Calculated properties

DFT (r2SCAN) predicts that Y4Mg7Si6 (C2/m) has a volume of 21.3 Å³/atom.